DFT results

BiSbSeTe2 in Cm; LDA; volume of the unit cell: 300.9 Å³; number of formula units Z: 2; volume per atom: 30.09 Å³
AgAuTe<sub>2</sub> in P3m1; optB88-vdW; unit cell volume (Z = 1): 127.8 Å³
Co<sub>3</sub>CuAl<sub>4</sub> in P4/mmm; MACE-MPA-0 (machine-learned potential); unit cell volume (8 atoms): 95.29 Å³
Mn7Ru in I4/mmm; PBEsol; unit cell volume (16 atoms): 177.5 Å³
Ti<sub>8</sub>V<sub>15</sub>O<sub>52</sub>(AsO<sub>4</sub>) in R3; r²SCAN; unit cell volume (hexagonal axes): 3684 Å³; number of formula units Z: 3
CdGePAs in R3m; PBEsol; cell volume V (hexagonal axes, Z = 3): 289.6 Å³
La<sub>3</sub>Ni<sub>4</sub>Ge<sub>2</sub>Si<sub>2</sub> in Immm; r²SCAN; cell volume (22 atoms): 414.5 Å³; volume per atom: 18.84 Å³
Ca<sub>5</sub>MgAg<sub>4</sub> in P4/mmm; r²SCAN; unit-cell volume: 262.4 Å³; number of formula units Z: 1; volume per atom: 26.24 Å³
Ti<sub>2</sub>TaAl<sub>3</sub> in Cmmm; r²SCAN+SOC; unit cell volume (Z = 2): 193.8 Å³; volume per atom: 16.15 Å³
CoAg<sub>3</sub>Sn<sub>4</sub> in P-3m1; MACE-MPA-0 (machine-learned potential); unit cell volume (8 atoms): 175.7 Å³; volume per atom: 21.96 Å³
CuC4N3 in Ima2; HSE06+D3; cell volume V (32 atoms): 470.5 Å³
Ag9Cu in P4/mmm; MACE-MPA-0 (machine-learned potential); unit-cell volume (10 atoms): 174.3 Å³
ordered Cd<sub>0.5</sub>Zn<sub>0.5</sub>S in P3m1; MACE-MPA-0 (machine-learned potential); unit cell volume (4 atoms): 92.53 Å³
Co<sub>2</sub>PdSi<sub>2</sub> in P4/mbm; LDA; cell volume: 112.5 Å³; number of atoms in the cell: 10
TlGe<sub>2</sub>Sb in I-42d; LDA; unit cell volume: 462.3 Å³; number of atoms in the cell: 16
YCu6O8Cl in Fm-3m; r²SCAN; unit cell volume (64 atoms): 772.5 Å³
Na<sub>6</sub>S<sub>5</sub>O in P3; MACE-MPA-0 (machine-learned potential); unit-cell volume: 271.8 Å³; number of formula units Z: 1; volume per atom: 22.65 Å³
NbO<sub>2</sub> in P2/c; r²SCAN; unit cell volume: 139.4 Å³; number of atoms in the cell: 12
zinc blende AlSb; PBE; unit cell volume: 240.6 Å³; number of atoms in the cell: 8
C20H32CdN4O6S2 in P-1; r²SCAN+rVV10; volume of the conventional unit cell (65 atoms): 561.0 Å³; volume per atom: 8.630 Å³
RbSb<sub>2</sub>Se<sub>4</sub> in P-1; PBEsol (remark: doubtful: it relaxed to a cell whose proportions differ from the given one's by over 8%); volume of the conventional unit cell (Z = 2): 403.8 Å³
Cs<sub>2</sub>HfO<sub>3</sub> in Cmcm; r²SCAN+rVV10; unit-cell volume: 504.7 Å³; number of atoms in the cell: 24
A15 Ta<sub>3</sub>Sn; r²SCAN; volume of the unit cell: 148.8 Å³; number of formula units Z: 2; volume per atom: 18.60 Å³
Be<sub>3</sub>As<sub>2</sub> in I-42d; r²SCAN+rVV10; volume of the unit cell: 293.2 Å³; number of atoms in the cell: 20; volume per atom: 14.66 Å³